We ran r²SCAN+rVV10 on Ba₂MgBi₂ (Cmc2₁) and found that its rigidity modulus is 16.8 GPa, its E is 42.3 GPa, its Poisson's coefficient ν is 0.26, its density ρ is 5.98 g/cm3, its B is 28.7 GPa and its A_U is 0.85.

We ran r2SCAN on FePt₃O₈ (P6₃mc) and found that its rigidity modulus is 63.0 GPa, its E is 162 GPa, its Poisson's coefficient ν is 0.29, its density ρ is 9.09 g/cm3, its B is 114 GPa and its A_U is 0.69.

We ran r2SCAN on La3GaSi3 (Imm2) and found that its rigidity modulus is 49.1 GPa, its E is 121 GPa, its Poisson's coefficient ν is 0.23, its density ρ is 5.52 g/cm3, its B is 74.5 GPa and its A_U is 0.36.

When V₇Mo (R3̄m) is calculated with r2SCAN, the rigidity modulus is 30.2 GPa, the E is 85.3 GPa, the Poisson's coefficient ν is 0.41, the density ρ is 6.89 g/cm3, the B is 166 GPa and the A_U is 6.3.

When BaMn(BO₃)₂ (R3̄) is calculated with r²SCAN+U, the rigidity modulus is 49.0 GPa, the E is 129 GPa, the Poisson's coefficient ν is 0.31, the density ρ is 4.37 g/cm3, the B is 106 GPa and the A_U is 3.2.

When Hf₂Sb₃Te (Pnnm) is calculated with r2SCAN, the rigidity modulus is 41 GPa and the E is 106 GPa.

When MgTi5S10 (P-1) is calculated with r2SCAN, the rigidity modulus is 33.9 GPa, the E is 83.0 GPa, the Poisson's coefficient ν is 0.23, the density ρ is 3.11 g/cm3, the B is 45.1 GPa and the A_U is 1.8.

We ran r2SCAN on Ca₂Pd₂Cd (Immm) and found that its rigidity modulus is 25 GPa and its E is 66 GPa.

When K₃Na(SeS)(CO₃) (P3) is calculated with r2SCAN, the rigidity modulus is 10 GPa and the E is 27 GPa.

When Ca4Rh3H12 (Im-3m) is calculated with r2SCAN, the rigidity modulus is 47.4 GPa, the E is 120 GPa, the Poisson's coefficient ν is 0.26, the density ρ is 4.18 g/cm3, the B is 84.6 GPa and the A_U is 0.15.

When CsAgBr2 (P4/nmm) is calculated with r²SCAN+rVV10, the rigidity modulus is 5.3 GPa, the E is 14.6 GPa, the Poisson's coefficient ν is 0.38, the density ρ is 4.80 g/cm3, the B is 19.7 GPa and the A_U is 7.0.

We ran r2SCAN on Al₂Te₄O₁₁ (P2₁/c) and found that its rigidity modulus is 41.8 GPa, its E is 103 GPa, its Poisson's coefficient ν is 0.23, its density ρ is 5.03 g/cm3, its B is 62.5 GPa and its A_U is 0.57.

We ran r2SCAN on Tl(NO₃)₂ (P1) and found that its rigidity modulus is 6.0 GPa, its E is 15.0 GPa, its Poisson's coefficient ν is 0.26, its density ρ is 4.14 g/cm3, its B is 9.9 GPa and its A_U is 1.5.

When Hf₂NiAl₃ (R3̄m) is calculated with PBEsol, the rigidity modulus is 92 GPa and the E is 227 GPa.

We ran r2SCAN on Mn₄Ir₂GaSi (P4̄m2) and found that its rigidity modulus is 84.1 GPa, its E is 216 GPa, its Poisson's coefficient ν is 0.28, its density ρ is 10.9 g/cm3, its B is 165 GPa and its A_U is 0.39.

We ran r2SCAN on YCu₃Ga₂ (Cmmm) and found that its rigidity modulus is 64.7 GPa, its E is 164 GPa, its Poisson's coefficient ν is 0.26, its density ρ is 7.50 g/cm3, its B is 116 GPa and its A_U is 0.09.